Formula  Symmetry  Case  Theory  Remark  Result
Zn3CrN4  Pmn2_1  -  r2SCAN  -  V/N 11.3 Å3/atom
YAuO2  P63/mmc  -  mBJ  doubtful  orientationally averaged effective hole mass (harmonic average) 0.845 m0
Nb4ZnC2Sb  P-6m2  -  r2SCAN  -  optical dielectric constant (real part, 633 nm) -0.79; imaginary part of the relative permittivity at 633 nm 22
ordered Ge0.5Si0.5Se  P2_1/m  start: HSE06  G0W0 from HSE06 with spin-orbit coupling  -  G₀W₀ margin of the topological class 0.69 eV; signed inversion gap at the G0W0 level (negative when bands are inverted) 0.69 eV